## ordered Ga0.75Al0.25P0.5As0.5 (Fmm2, no. 42)
r2SCANh results
calculated E_g: 2.04 eV

## CuKP2O6 (C2/c, no. 15)
r²SCAN results
magnitude of C_Q(Cu): 48.1 MHz
highest Cu NQR frequency: 24.2 MHz
principal EFG component V_zz at the P site: -8.13 ×10²¹ V/m²
phosphorus electric field gradient (EFG) asymmetry parameter: 0.52